DFT results

nickel indium silicide (Ni₅InSi) (P4/mmm) / r2SCAN / enthalpy of formation: -0.20 eV/atom
AgPS (Pnma), (010) surface, ending in AgPS over AgPS, from the bulk band edges / r2SCAN / surface ionisation energy: 5.17 eV
copper niobium oxide (CuNb₃O₈) (P2₁/c), at 300 K / r2SCAN / cubic force at classical thermal amplitudes (% of harmonic): 16 / % of heat-carrying phonon scattering from 4ph processes: 13 / percentage contribution of tunneling to thermal conductivity: 37
Ca₂As₂O₇ (C2) / r2SCAN / magnetization M: 0.00 μB/atom
2H-MoS2 (P63/mmc), Mo on S's site / r²SCAN+rVV10 with HSE06 band edges (remark: The perfect crystal gains by a distortion that a defect or a carrier set off in another calculation, so it is probably unstable at 0 K, and these numbers are for the undistorted form) / zero-phonon line for electron capture in charge state +1: 0.93 eV / Franck–Condon shift for electron capture at charge +1: 0.07 eV / luminescence band maximum for radiative capture of an electron by the defect with charge +1: 0.86 eV / emission linewidth at 300 K for electron capture by the +1 charge state: 0.14 eV
magnesium cadmium telluride (MgCd₄Te₅) (I4̄m2) / HSE06 / calculated direct band gap: 1.79 eV / ρ: 5.28 g/cm³ / formation energy with respect to competing phases: 2 meV per atom
Sn3GeO8 (P-4m2), +1% biaxial strain in the (110) plane / r2SCAN / lowest zone-center optical phonon frequency (negative if imaginary): 55.76 cm-1 / average electronic part of the relative permittivity: 3.836 / long-wavelength index of refraction (isotropic average): 1.958
Na2PuHf2Se6 (C2/m) / r²SCAN+rVV10 / absolute local spin moment on Pu including SOC: 4.78 μ_B / absolute local spin moment on Hf including SOC: 0.15 μ_B